First-principles data

| crystal | symmetry | method | result |
|---|---|---|---|
| LuRhH6 | #166 | r2SCAN meta-GGA | density 7.506 g/cm³; mean distance to the nearest neighbour 1.721 Å; lattice constant a 4.336 Å; lattice constant c 11.58 Å; mean distance from the Lu site to its 12 nearest neighbours 2.387 Å |
| Cu2CrTe3 | C2/m | r2SCAN meta-GGA | density 6.62 g/cm³; energy above competing phases 38 meV/atom; cohesive energy 3.24 eV/atom; states at Fermi level 0.36 per eV per atom |